Calculated properties

| formula | symmetry | experimental value | method | electron-phonon resistivity at 300 K [micro-ohm cm] |
|---|---|---|---|---|
| TiW7 | P-4m2 | - | DFT (PBEsol) | 32.7 |
| Ti2AlN | P63/mmc | resistivity = 34.3 μΩ cm (300 K, residual resistivity ratio 2.8) | DFT (PBEsol) | 18.1 |